DFT results

scheelite-type CaMoO4 in I41/a, No. 88 by r2SCAN+rVV10 => unit-cell volume (Z = 4) 305.9 Å³
CuMo2Rh in I4/mmm, No. 139 by optPBE-vdW => unit cell volume 116.0 Å³, number of formula units Z 2